Task: estimate the r2SCAN meta-GGA result for AuMoTiHf in P4mm.
Answer: unscreened free-electron (Drude) plasma energy 4.55 eV, minimum unscreened plasma energy over polarizations 4.32 eV, lowest plasmon energy ħω_pl 13.13 eV, solar absorptance of an opaque sample 43 %, light transmittance τv of a 10 nm layer 18 % and width of the hyperbolic frequency range 0.00 eV

Q: What does r2SCAN meta-GGA give for Al4Ga4Mg3 in Immm?
A: The unscreened free-electron (Drude) plasma energy is 5.74 eV, the minimum unscreened plasma energy over polarizations is 5.05 eV, the lowest plasmon energy ħω_pl is 14.05 eV, the Q_LSP (−ε′/ε″) at 633 nm is 0.41, the solar absorptance of an opaque sample is 26 % and the light transmittance τv of a 10 nm layer is 10 %.

Q: What does r2SCAN meta-GGA give for Ni8ZrLaB2 in P6/mmm?
A: The unscreened free-electron (Drude) plasma energy is 3.34 eV, the minimum unscreened plasma energy over polarizations is 2.64 eV, the lowest plasmon energy ħω_pl is 9.23 eV, the Q_LSP (−ε′/ε″) at 633 nm is 0.23, the solar absorptance of an opaque sample is 36 % and the light transmittance τv of a 10 nm layer is 19 %.

Task: estimate the r2SCAN meta-GGA result for CuMnZr6 in I4/mmm.
Answer: unscreened free-electron (Drude) plasma energy 3.68 eV, minimum unscreened plasma energy over polarizations 3.11 eV, lowest plasmon energy ħω_pl 16.41 eV, Q_LSP (−ε′/ε″) at 633 nm 0.45, solar absorptance of an opaque sample 35 % and light transmittance τv of a 10 nm layer 24 %

Task: estimate the r2SCAN meta-GGA result for FeMn4Nb in F-43m.
Answer: unscreened free-electron (Drude) plasma energy 2.34 eV, lowest plasmon energy ħω_pl 10.49 eV, solar absorptance of an opaque sample 37 %, light transmittance τv of a 10 nm layer 13 % and average imaginary part of the interband relative permittivity (800–2500 nm) 55

Task: estimate the r2SCAN meta-GGA result for Ta2Al5Ge5 in Cmcm.
Answer: unscreened free-electron (Drude) plasma energy 2.53 eV, minimum unscreened plasma energy over polarizations 1.59 eV, lowest plasmon energy ħω_pl 17.49 eV, solar absorptance of an opaque sample 44 %, light transmittance τv of a 10 nm layer 16 % and width of the hyperbolic frequency range 0.00 eV

Q: What does r2SCAN meta-GGA give for In14Mg20K3 in Pm-3m?
A: The unscreened free-electron (Drude) plasma energy is 2.45 eV, the lowest plasmon energy ħω_pl is 11.01 eV, the Q_LSP (−ε′/ε″) at 633 nm is 0.11, the solar absorptance of an opaque sample is 34 %, the light transmittance τv of a 10 nm layer is 11 % and the average imaginary part of the interband relative permittivity (800–2500 nm) is 41.

Q: What does r2SCAN meta-GGA give for Cu2Pd8Nb in C2/m?
A: The unscreened free-electron (Drude) plasma energy is 3.18 eV, the minimum unscreened plasma energy over polarizations is 2.79 eV, the lowest plasmon energy ħω_pl is 8.46 eV, the Q_LSP (−ε′/ε″) at 633 nm is 0.41, the solar absorptance of an opaque sample is 32 % and the light transmittance τv of a 10 nm layer is 16 %.

Task: estimate the r2SCAN meta-GGA result for Al12Ni7Mg2 in P-6.
Answer: unscreened free-electron (Drude) plasma energy 3.43 eV, minimum unscreened plasma energy over polarizations 3.19 eV, lowest plasmon energy ħω_pl 16.38 eV, Q_LSP (−ε′/ε″) at 633 nm 0.16, solar absorptance of an opaque sample 39 % and light transmittance τv of a 10 nm layer 23 %

Q: What does r2SCAN meta-GGA give for Mn4MoNb5 in P4/mmm?
A: The unscreened free-electron (Drude) plasma energy is 4.97 eV, the minimum unscreened plasma energy over polarizations is 4.17 eV, the lowest plasmon energy ħω_pl is 11.13 eV, the solar absorptance of an opaque sample is 38 %, the light transmittance τv of a 10 nm layer is 10 % and the width of the hyperbolic frequency range is 0.00 eV.

Task: estimate the r2SCAN meta-GGA result for CuSc2La in P4/mmm.
Answer: unscreened free-electron (Drude) plasma energy 4.39 eV, minimum unscreened plasma energy over polarizations 2.87 eV, lowest plasmon energy ħω_pl 11.78 eV, Q_LSP (−ε′/ε″) at 633 nm 0.49, solar absorptance of an opaque sample 35 % and light transmittance τv of a 10 nm layer 26 %

Q: What does r2SCAN meta-GGA give for TiMnAu4 in P4/mmm?
A: The unscreened free-electron (Drude) plasma energy is 4.06 eV, the minimum unscreened plasma energy over polarizations is 3.86 eV, the lowest plasmon energy ħω_pl is 10.90 eV, the solar absorptance of an opaque sample is 47 %, the light transmittance τv of a 10 nm layer is 28 % and the width of the hyperbolic frequency range is 0.00 eV.

Task: estimate the r2SCAN meta-GGA result for SnCoFeHf in F-43m.
Answer: unscreened free-electron (Drude) plasma energy 3.49 eV, lowest plasmon energy ħω_pl 18.00 eV, solar absorptance of an opaque sample 51 %, light transmittance τv of a 10 nm layer 30 % and average imaginary part of the interband relative permittivity (800–2500 nm) 22

Q: What does r2SCAN meta-GGA give for CaRh2 in Fd-3m?
A: The unscreened free-electron (Drude) plasma energy is 4.74 eV, the lowest plasmon energy ħω_pl is 9.96 eV, the Q_LSP (−ε′/ε″) at 633 nm is 0.90, the solar absorptance of an opaque sample is 30 %, the light transmittance τv of a 10 nm layer is 24 % and the average imaginary part of the interband relative permittivity (800–2500 nm) is 52.

Q: What does r2SCAN+rVV10 give for La4GeAs2 in I-42d?
A: The unscreened free-electron (Drude) plasma energy is 2.03 eV, the minimum unscreened plasma energy over polarizations is 1.97 eV, the lowest plasmon energy ħω_pl is 13.90 eV, the solar absorptance of an opaque sample is 57 %, the light transmittance τv of a 10 nm layer is 45 % and the width of the hyperbolic frequency range is 0.00 eV.

Task: estimate the r2SCAN meta-GGA result for Ni4Sr3Ge4 in I-43m.
Answer: unscreened free-electron (Drude) plasma energy 2.54 eV, lowest plasmon energy ħω_pl 13.95 eV, Q_LSP (−ε′/ε″) at 633 nm 0.27, solar absorptance of an opaque sample 46 %, light transmittance τv of a 10 nm layer 33 % and average imaginary part of the interband relative permittivity (800–2500 nm) 35

Q: What does r2SCAN meta-GGA give for Pt5Pd2La2Sb in P4/mbm?
A: The unscreened free-electron (Drude) plasma energy is 2.36 eV, the minimum unscreened plasma energy over polarizations is 2.29 eV, the lowest plasmon energy ħω_pl is 11.69 eV, the solar absorptance of an opaque sample is 43 %, the light transmittance τv of a 10 nm layer is 19 % and the width of the hyperbolic frequency range is 0.00 eV.

Task: estimate the r2SCAN meta-GGA result for ZnNiCoTa in F-43m.
Answer: unscreened free-electron (Drude) plasma energy 3.22 eV, lowest plasmon energy ħω_pl 16.28 eV, solar absorptance of an opaque sample 48 %, light transmittance τv of a 10 nm layer 22 % and average imaginary part of the interband relative permittivity (800–2500 nm) 18

Task: estimate the r2SCAN meta-GGA result for SrPd3As in P4/nmm.
Answer: unscreened free-electron (Drude) plasma energy 3.22 eV, lowest plasmon energy ħω_pl 12.54 eV, solar absorptance of an opaque sample 49 %, light transmittance τv of a 10 nm layer 30 %, width of the hyperbolic frequency range 0.00 eV and average imaginary part of the interband relative permittivity (800–2500 nm) 24

Task: estimate the r2SCAN meta-GGA result for La2Ru5B4 in Fmmm.
Answer: unscreened free-electron (Drude) plasma energy 3.01 eV, minimum unscreened plasma energy over polarizations 2.67 eV, lowest plasmon energy ħω_pl 13.20 eV, solar absorptance of an opaque sample 45 %, light transmittance τv of a 10 nm layer 30 % and width of the hyperbolic frequency range 0.00 eV

Q: What does r2SCAN meta-GGA give for Pd2Y3Si4 in C2/m?
A: The unscreened free-electron (Drude) plasma energy is 3.39 eV, the minimum unscreened plasma energy over polarizations is 2.38 eV, the lowest plasmon energy ħω_pl is 15.29 eV, the Q_LSP (−ε′/ε″) at 633 nm is 0.17, the solar absorptance of an opaque sample is 47 % and the light transmittance τv of a 10 nm layer is 39 %.

Task: estimate the r2SCAN meta-GGA result for Pt5Co3 in P4/mmm.
Answer: unscreened free-electron (Drude) plasma energy 6.67 eV, minimum unscreened plasma energy over polarizations 5.09 eV, Q_LSP (−ε′/ε″) at 633 nm 0.59, solar absorptance of an opaque sample 28 %, light transmittance τv of a 10 nm layer 17 % and width of the hyperbolic frequency range 0.00 eV

Q: What does r2SCAN+rVV10 give for NiZnTe in R3m?
A: The unscreened free-electron (Drude) plasma energy is 3.83 eV, the minimum unscreened plasma energy over polarizations is 1.72 eV, the lowest plasmon energy ħω_pl is 1.33 eV, the energy width of the transparent range above the plasmon is 0.00 eV, the solar absorptance of an opaque sample is 52 % and the light transmittance τv of a 10 nm layer is 40 %.

Task: estimate the r2SCAN meta-GGA result for ZnV3N in Cmcm.
Answer: unscreened free-electron (Drude) plasma energy 2.04 eV, minimum unscreened plasma energy over polarizations 1.22 eV, lowest plasmon energy ħω_pl 18.16 eV, solar absorptance of an opaque sample 41 %, light transmittance τv of a 10 nm layer 19 % and width of the hyperbolic frequency range 0.00 eV